We ran DFT (r2SCAN) on WCoP2 (No. 194) and found that its heat capacity at constant volume (50 K) is 13.6 J/(mol K), its heat capacity at constant volume (100 K) is 40.0 J/(mol K), its heat capacity at constant volume (200 K) is 73.2 J/(mol K), its heat capacity at constant volume (298 K) is 86.0 J/(mol K), its heat capacity at constant volume (600 K) is 96.0 J/(mol K) and its heat capacity at constant volume (1000 K) is 98.4 J/(mol K).
We ran DFT (r2SCAN) on Y2Si4CN6 (P21/c) and found that its heat capacity at constant volume (50 K) is 21 J/(mol K), its heat capacity at constant volume (100 K) is 62 J/(mol K), its heat capacity at constant volume (200 K) is 140 J/(mol K), its heat capacity at constant volume (298 K) is 199 J/(mol K), its heat capacity at constant volume (600 K) is 280 J/(mol K) and its heat capacity at constant volume (1000 K) is 307 J/(mol K).
We ran r²SCAN+U on BaMo(BO3)2 (No. 2) and found that its heat capacity at constant volume (50 K) is 35 J/(mol K), its heat capacity at constant volume (100 K) is 76 J/(mol K), its heat capacity at constant volume (200 K) is 129 J/(mol K), its heat capacity at constant volume (298 K) is 162 J/(mol K), its heat capacity at constant volume (600 K) is 213 J/(mol K) and its heat capacity at constant volume (1000 K) is 234 J/(mol K).
When zirconium pentatelluride (ZrTe5) (No. 63) is calculated with r²SCAN+rVV10, the heat capacity at constant volume (50 K) is 75.0 J/(mol K), the heat capacity at constant volume (100 K) is 118.8 J/(mol K), the heat capacity at constant volume (200 K) is 140.4 J/(mol K), the heat capacity at constant volume (298 K) is 145.2 J/(mol K), the heat capacity at constant volume (600 K) is 148.8 J/(mol K) and the heat capacity at constant volume (1000 K) is 149.4 J/(mol K).
When La2CuP2O (No. 12) is calculated with DFT (r2SCAN), the heat capacity at constant volume (50 K) is 36.0 J/(mol K), the heat capacity at constant volume (100 K) is 82.2 J/(mol K), the heat capacity at constant volume (200 K) is 122.4 J/(mol K), the heat capacity at constant volume (298 K) is 135.6 J/(mol K), the heat capacity at constant volume (600 K) is 145.8 J/(mol K) and the heat capacity at constant volume (1000 K) is 148.2 J/(mol K).
We ran r²SCAN+U on MgCoP4O12 (No. 15) and found that its heat capacity at constant volume (50 K) is 36 J/(mol K), its heat capacity at constant volume (100 K) is 106 J/(mol K), its heat capacity at constant volume (200 K) is 214 J/(mol K), its heat capacity at constant volume (298 K) is 281 J/(mol K), its heat capacity at constant volume (600 K) is 380 J/(mol K) and its heat capacity at constant volume (1000 K) is 419 J/(mol K).
When LiMgVO4 (No. 63) is calculated with DFT (r2SCAN), the heat capacity at constant volume (50 K) is 9.8 J/(mol K), the heat capacity at constant volume (100 K) is 42.7 J/(mol K), the heat capacity at constant volume (200 K) is 96.6 J/(mol K), the heat capacity at constant volume (298 K) is 125.3 J/(mol K), the heat capacity at constant volume (600 K) is 158.2 J/(mol K) and the heat capacity at constant volume (1000 K) is 168.0 J/(mol K).
When SrCu (No. 194) is calculated with r²SCAN+rVV10, the heat capacity at constant volume (50 K) is 24.2 J/(mol K), the heat capacity at constant volume (100 K) is 40.2 J/(mol K), the heat capacity at constant volume (200 K) is 47.2 J/(mol K), the heat capacity at constant volume (298 K) is 48.6 J/(mol K), the heat capacity at constant volume (600 K) is 49.6 J/(mol K) and the heat capacity at constant volume (1000 K) is 49.8 J/(mol K).